formula & space group & theory & result \\
\hline
YPd₅Al₄ & P4/mmm, #123 & HSE06 hybrid DFT & volume of the conventional unit cell 154.8 Å³; number of atoms in the cell 10; volume per atom 15.48 Å³ \\
Ti₃C₂Si & P6₃/mmc, #194 & PET-OMAD-S (machine-learned potential) & volume of the conventional unit cell 140.9 Å³; number of atoms in the cell 12 \\
Na₂PdPtP₂S₈ & Fmmm, #69 & r2SCAN+D3(BJ)-ATM & conventional cell volume (56 atoms) 1287 Å³ \\
BaRuB & P4/nmm, #129 & vdW-DF3-opt2 & volume of the conventional unit cell 152.8 Å³; number of formula units Z 2 \\
SrCaZnN2 & I4mm & AM05 & volume of the conventional unit cell 174.1 Å³; number of atoms in the cell 10 \\
NaSrP & P4/nmm & PET-OMat-S (machine-learned potential) & conventional cell volume 199.5 Å³; number of formula units Z 2; volume per atom 33.26 Å³ \\
Zn₄HgTe₅ & Imm2, #44 & Stillinger-Weber (force field) & volume of the unit cell 587.6 Å³; number of formula units Z 2 \\
CdY₂ScC & P4/mmm, #123 & PET-MAD-S 1.6 (machine-learned potential) & unit cell volume (Z = 1) 109.3 Å³ \\
CsMo3Se3 & P63/m & r2SCAN meta-GGA & cell volume 369.3 Å³; number of atoms in the cell 14 \\
Cs₂CuO₂ & I4/mmm, #139 & rev-vdW-DF2 & volume of the conventional unit cell (Z = 2) 256.4 Å³; volume per atom 25.64 Å³ \\
AlB₃As₄ & P-43m, #215 & DFT (PBEsol) & unit cell volume (8 atoms) 127.0 Å³ \\
VOF (vanadium(III) oxyfluoride) & P2/m, #10 & r2SCAN+U & volume of the conventional unit cell 197.5 Å³; number of formula units Z 6 \\
Mg₂TiB₄F & R-3m, #166 & r2SCAN meta-GGA & conventional cell volume (hexagonal axes) 236.2 Å³; number of atoms in the cell 24 \\
Ce₄Y₁₁S₂₂ & C2/m, #12 & r2SCAN meta-GGA & unit cell volume 1785 Å³; number of formula units Z 2 \\
HgPtAs₂ & R3m, #160 & DFT (PBE) & volume of the conventional unit cell (hexagonal axes) 304.5 Å³; number of atoms in the cell 12; volume per atom 25.38 Å³ \\
RuCoNiGe₆ & Imm2, #44 & DFT (PBEsol) & unit-cell volume 277.5 Å³; number of atoms in the cell 18 \\
Cs₂RbRhCl₆ & Fm-3m, #225 & WC & unit cell volume 1198 Å³; number of formula units Z 4; volume per atom 29.96 Å³ \\
Ni₃PdTl₈ & Pm-3m, #221 & DFT (PBEsol) & cell volume V 261.7 Å³; number of formula units Z 1 \\
Sc₂Co & I4/mcm, #140 & DFT (PBEsol) & volume of the conventional unit cell (Z = 4) 214.2 Å³; volume per atom 17.85 Å³ \\
In₂Al₂NP₃ & Amm2, #38 & PBEsol+D3(BJ) & volume of the unit cell (16 atoms) 312.6 Å³; volume per atom 19.54 Å³ \\
NaAlMo₂O₈ (sodium aluminum molybdate) & P-3m1, #164 & DFT (PBEsol) & conventional cell volume 168.5 Å³; number of formula units Z 1 \\
Mg4W2O9 & C2/c & r2SCAN+U & unit cell volume 642.0 Å³; number of formula units Z 4; volume per atom 10.70 Å³ \\
Rh3HgPb2 & P6/mmm & r2SCAN meta-GGA & cell volume V 123.5 Å³; number of formula units Z 1 \\
Ir₈ZnAl₇ & Pm-3m, #221 & r2SCAN meta-GGA & unit cell volume 214.2 Å³; number of formula units Z 1 \\
MnNi4 & I4/m & r2SCAN meta-GGA & cell volume (10 atoms) 111.1 Å³ \\
Y₂Mn₂O₇ & Fd-3m, #227 & r2SCAN meta-GGA & unit cell volume (Z = 8) 969.8 Å³; volume per atom 11.02 Å³ \\
Au3CuSn3 & R-3 & PET-OMat-S (machine-learned potential) & unit-cell volume (hexagonal axes, Z = 6) 964.2 Å³ \\
AlW₃ & P4/mmm, #123 & DFT-LDA & cell volume (4 atoms) 59.95 Å³ \\
VAgZn₂ & P4/mmm, #123 & rMS-RPBEl & unit-cell volume 58.61 Å³; number of formula units Z 1 \\
elpasolite caesium silver indium chloride & - & r2SCAN meta-GGA & conventional cell volume 1165 Å³; number of formula units Z 4 \\
Co2Sn3Pb & Fmm2 & PET-OMat-S (machine-learned potential) & volume of the conventional unit cell 462.0 Å³; number of atoms in the cell 24 \\
KB₃O₅ (potassium triborate) & P2₁/c, #14 & r2SCAN+D3 & unit-cell volume (108 atoms) 1280 Å³ \\